Within r²SCAN+U, MnDy2BaO5 [Pnma] (at T = 600 K) is found to have a cutoff frequency for 50% of the phonon heat transport in 100 nm grains of 55 cm^-1 and a cutoff frequency for 90% of the phonon heat transport in 100 nm grains of 271 cm^-1.